With r²SCAN+U, we obtain for Ba3Ta2MoO9 [P-3m1] (at 600 K) a cubic force at classical thermal amplitudes (% of harmonic) of 21, a percent of heat-carrying phonon scattering due to four-phonon processes of 9 and an off-diagonal contribution to lattice thermal conductivity in percent of 12.

With PBEsol, we obtain for trigonal YAlPAs [#156] a theoretical E_g of 1.1 eV.

With r²SCAN with HSE06 band edges, we obtain for a cobalt substitutional on tantalum in γ-tantalum oxynitride (Wyckoff position 4i (0.19, 0, 0.8), at the chemical potential limit that most favours the defect) a formation energy E_f of the defect with charge -4 for a Fermi level at the top of the valence band of 13.95 eV.

Calculations on orthorhombic Sr3Au2Al9 [#71] with r²SCAN yield a Re ε_r at 633 nm wavelength of -2.1 and an ε_2 at 633 nm of 25.

With r²SCAN with HSE06 band edges, we obtain for a vacancy on the lithium sublattice in alpha-lithium orthoborate (site 4e, (x, y, z) = (0.22, 0.02, 0.89), μ limit with the lowest defect E_form) (remark: further charges may be stable) a formation energy E_f of the defect with charge 0 for a Fermi level at the top of the valence band of 1.44 eV and a formation energy E_f of the defect with charge -1 for a Fermi level at the top of the valence band of 3.18 eV.

With r²SCAN+D3(BJ), we obtain for AgBrCl [P21/m] (+2% uniaxial strain along [010]) a minimum optical phonon frequency ω_min at the Γ point (imaginary modes negative) of 29.24 cm^-1.

With r²SCAN, we obtain for hexagonal Sc2AlB6 [#191] a L* value of 64, a redness (a*) of -3, a colour coordinate b* of -5 and a CIELAB chroma of 6.

Calculations on a vacancy on the silver sublattice in tetragonal AgMg2InSe4 [#121] with r²SCAN+rVV10 with HSE06 band edges (remark: further charges may be stable) yield a (0/-1) level relative to the valence band maximum of 0.42 eV and a (0/-1) level's depth below the conduction band minimum of 1.79 eV.

With HSE06, we obtain for the (110) cubic TiIrPdCu surface [#216] (film 4.3 angstroms in thickness) a density of states N(E) averaged over approximately E_F ± 0.2 eV of 0.404 states/eV per atom.

Calculations on trigonal Sn2Bi2Po5 [#164] with r²SCAN+rVV10 yield a 5s-projected electron count per Sn site in the occupied bands of 1.9, a Sn 5s-band center vs. E_F (occupied states) of -6.52 eV, a 5p-projected electron count per Sn site in the occupied bands of 2.0, a Sn 5p-band center vs. E_F (occupied states) of -3.30 eV, a 6s-projected electron count per Bi site in the occupied bands of 2.0 and a Bi 6s-band center vs. E_F (occupied states) of -11.14 eV.

With r²SCAN, we obtain for SrCa12Zn6 [Im-3] an electric field gradient V_zz at Sr of 0.00 ×10²¹ V/m², an electric field gradient V_zz at Ca of -1.45 ×10²¹ V/m², an EFG asymmetry parameter η at the Ca site of 0.79, an absolute value of the nuclear quadrupole coupling constant of calcium of 1.43 MHz, a highest Ca NQR frequency of 0.287 MHz and an electric field gradient V_zz at Zn of 1.12 ×10²¹ V/m².

With r²SCAN, we obtain for Ag2HgSiS4 [I-42m] a cell volume per atom of 22 Å³ per atom.

Calculations on monoclinic Cs2Rb2PtO4 [#12] with r²SCAN yield a ⟨V_Bader⟩(Cs) of 33.8 Å3, a ⟨V_Bader⟩(Rb) of 25.8 Å3, a ⟨V_Bader⟩(Pt) of 20.2 Å3 and a ⟨V_Bader⟩(O) of 16.2 Å3.

With r²SCAN+rVV10, we obtain for K4AgPu3Se8 [R-3m] an Ag 4d contribution to N(E_F) in states per eV per Ag atom of 0.23, a Pu 6d contribution to N(E_F) in states per eV per Pu atom of 0.038, a Pu 5f contribution to N(E_F) in states per eV per Pu atom of 3.02 and a Se 4p contribution to N(E_F) in states per eV per Se atom of 0.15.

Calculations on trigonal Tl4Bi [#164] with WC yield a theoretical E_g of 0.0 eV.

Calculations on trigonal Nb3I7Cl [#156] with r²SCAN+rVV10 yield a separation of the two highest valence bands in the VBM spin channel of 0.64 eV.

With HSE06, we obtain for triclinic Na26InNb7O32 [#1] a theoretical smallest direct band-gap energy E_g,dir of 4.33 eV.

Calculations on rhombohedral calcium ruthenium trioxide [#148] with r²SCAN yield a highest spin moment in any atom-centred sphere of 1.08 μ_B.

Calculations on monoclinic terbium(III) oxide [#12] with HSE06 (remark: 4f levels left out) yield a theoretical smallest direct band-gap energy E_g,dir of 5.67 eV. When Tb2O3 (Ia-3) is measured, the band gap is 3.8 eV.

Calculations on orthorhombic phosphenic fluoride [#19] with r²SCAN+rVV10 and r²SCAN yield an elastic stiffness C44 of 15.1 GPa, an elastic stiffness C55 of 26.5 GPa and an elastic stiffness C66 of 22.6 GPa.

Calculations on Rb2WF7 [Pmn21] with r²SCAN+U yield an E_f of -3.0 eV/atom.

With r²SCAN, we obtain for tetragonal V3Al [#123] a cell volume per atom of 14 Å³ per atom.

Calculations on monoclinic K2SnI2Cl2 [#12] with r²SCAN yield a r2SCAN band gap without spin-orbit coupling of 2.56 eV.

With r²SCAN+rVV10, we obtain for Y4PtTe2S [P2/m] an intraband plasma frequency of 2.43 eV, an rms electron group velocity at E_F of 3.45 ×10⁵ m/s, a bulk resistivity × electron mean free path of 30.8 ×10⁻¹⁶ Ω m², a lowest plasma frequency ω_p of 2.04 eV, a ħω_p (max) of 2.71 eV and a resistivity–mean free path product along the best axis of 24.9 ×10⁻¹⁶ Ω m².

Calculations on monoclinic MnNi4Ge [#12] with r²SCAN yield a Mn 3d contribution to N(E_F) in states per eV per Mn atom of 0.28, a Ni 3d contribution to N(E_F) in states per eV per Ni atom of 0.50, a Ge 4s contribution to N(E_F) in states per eV per Ge atom of 0.036 and a Ge 4p contribution to N(E_F) in states per eV per Ge atom of 0.23.

Calculations on cubic perovskite strontium cobaltite with r²SCAN yield an E_f of -1.9 eV/atom.

With r²SCAN, we obtain for W4FeIr5 [P4/mmm] a DOS(E_F) (with SOC) of 0.45 per eV per atom and an atomization energy per atom with SOC of 6.95 eV/atom.

Calculations on a scandium substitutional on magnesium in 6H-rubidium magnesium fluoride (site at 0 0 0, multiplicity 2, Wyckoff letter a) with r²SCAN with HSE06 band edges (remark: further charges may be stable) yield a spectral width of the emission at T = 300 K (h⁺ capture, initial q = 0) of 0.79 eV.

With HSE06, we obtain for La3ReO6Cl3 [P63/m] a theoretical E_g of 2.4 eV.

Calculations on tetragonal Y2MgFeC [#123] with r²SCAN yield a L* value of 77, a redness (a*) of -2, a colour coordinate b* of 1 and a CIELAB chroma of 2.

With HSE06+SOC, we obtain for p-type carriers in monoclinic Sb4Te3Se3 [#8] a peak relaxation-time-normalized power factor at 300 K with S at least 100 μV K⁻¹ in absolute value of 16 ×10¹⁰ W/(m K² s).

With r²SCAN, we obtain for tetragonal LaCu2GaSi [#107] an elastic stiffness C11 of 193 GPa, an elastic stiffness C12 of 48.0 GPa, an elastic stiffness C13 of 72.3 GPa, an elastic stiffness C33 of 152 GPa, an elastic stiffness C44 of 65.9 GPa and an elastic stiffness C66 of 53.5 GPa.